r2SCAN+rVV10 predicts that the (10-11) surface plane of Ho5Sb3 (P6_3/mcm, #193) (outermost layer a half-occupied layer of Ho, subsurface Sb) has a surface formation energy of 1.27 J/m².
r2SCAN predicts that V3SiS6 (P63/mcm) has a principal component of the electric field gradient at the silicon site of 0.27 ×10²¹ V/m², a η of the EFG at Si of 0.00, a principal component of the electric field gradient at the sulfur site of 6.89 ×10²¹ V/m², a η of the EFG at S of 0.14, a S quadrupolar coupling constant C_Q (absolute value) of 11.6 MHz and a highest nuclear quadrupole resonance frequency of sulfur of 5.80 MHz.